First-principles data

tetragonal NiAu$_2$In in P4/mmm was studied in PBEsol, where its cell volume (4 atoms) equals 64.36 Å³ and its volume per atom equals 16.09 Å³.
trigonal Mg$_2$ScAlTe$_5$ in P3m1 was studied in r2SCAN+rVV10, where its cell volume equals 275.5 Å³, its number of formula units Z equals 1 and its volume per atom equals 30.61 Å³.
Within r2SCAN, full-Heusler Pd$_2$MnSn is found to have a cell volume (16 atoms) of 261.6 Å³ and a volume per atom of 16.35 Å³.
monoclinic InGa$_2$AlP$_2$As$_2$ in Cm was studied in HSE06, where its cell volume equals 366.5 Å³ and its number of formula units Z equals 2.
Sr2ZnGa2 in C2/m was studied in r2SCAN, where its cell volume equals 525.4 Å³, its number of formula units Z equals 4 and its volume per atom equals 26.27 Å³.
orthorhombic NbMoCo$_2$Si$_2$ in Pmn2$_1$ was studied in PBE, where its cell volume equals 156.0 Å³ and its number of formula units Z equals 2.
Within r2SCAN+rVV10, AgInHfS4 in P4122 is found to have a cell volume of 619.9 Å³ and a number of atoms in the cell of 28.
tetragonal Hg$_2$TeSe in P$\bar{4}$m2 was studied in LDA, where its cell volume equals 123.9 Å³ and its number of formula units Z equals 1.
trigonal Sc$_6$Ga$_2$O in P$\bar{3}$m1 was studied in r2SCAN+rVV10, where its cell volume equals 165.2 Å³ and its number of atoms in the cell equals 9.
Within r2SCAN, Al2NP in P-4m2 is found to have a cell volume of 59.20 Å³ and a number of atoms in the cell of 4.
orthorhombic Na$_2$NiS$_2$ in Ibam was studied in r2SCAN, where its cell volume equals 396.4 Å³, its number of atoms in the cell equals 20 and its volume per atom equals 19.82 Å³.
Within r2SCAN, hexagonal TmCo3Be2 in P6/mmm is found to have a cell volume (Z = 1) of 73.32 Å³.
monoclinic Sr$_2$IrZn in P2$_1$/m was studied in PET-OMat-S (machine-learned potential), where its cell volume (8 atoms) equals 225.6 Å³.
Within PET-OMAD-S (machine-learned potential), monoclinic TiSnS$_3$Se in C2/m is found to have a cell volume of 519.4 Å³ and a number of formula units Z of 4.
monoclinic YSc$_2$Rh$_3$Ni$_6$ in C2/m was studied in r2SCAN+rVV10, where its cell volume equals 328.3 Å³, its number of formula units Z equals 2 and its volume per atom equals 13.68 Å³.
Within r2SCAN, fluorite-type cobalt disilicide is found to have a cell volume of 150.1 Å³ and a number of atoms in the cell of 12.